Calculated properties

Formula & Symmetry & Method & Result \\
\hline
lanthanum manganese ruthenium carbide (LaMnRuC₂) & I4̄m2 & r²SCAN & log moment slope with log volume 0.75; hydrostatic bulk modulus 147 GPa \\
Ni-Au compound NiAu₅ & C2/m & r²SCAN & log moment slope with log volume 3.19 \\
Ti₂MnCoIr₂Al₂ & P4̄m2 & r²SCAN & log moment slope with log volume 1.09; hydrostatic bulk modulus 176 GPa \\
Fe-Co-Ni compound Fe₂CoNi₈ & C2/m & r²SCAN & log moment slope with log volume 0.56; hydrostatic bulk modulus 211 GPa \\
Fe3Co & P2/m & r²SCAN & log moment slope with log volume 0.46 \\
silver palladium gallium oxide (Ag₃Pd₃GaO₈) & C2/m & r²SCAN & log moment slope with log volume 0.45; hydrostatic bulk modulus 118 GPa \\
Sc7NBr12 & R-3 & r2SCAN+rVV10 & log moment slope with log volume 2.42; hydrostatic bulk modulus 31.8 GPa \\
Sr-Rh-Pd compound Sr₈Rh₂Pd & P1̄ & r²SCAN & log moment slope with log volume 2.77; hydrostatic bulk modulus 17.6 GPa \\
Ca-Zn-Al compound Ca₆Zn₂Al & Immm & r²SCAN & log moment slope with log volume -0.54; hydrostatic bulk modulus 28.0 GPa \\
W-Cr compound WCr₄ & I4/m & r²SCAN & log moment slope with log volume 2.45; hydrostatic bulk modulus 140 GPa \\
TlYbSe2 & R-3m & r2SCAN+rVV10 & log moment slope with log volume 0.42; hydrostatic bulk modulus 44.0 GPa \\
strontium yttrium hafnium oxide (Sr₂YHfO₆) & P2₁/c & r²SCAN & log moment slope with log volume 0.29; hydrostatic bulk modulus 129 GPa \\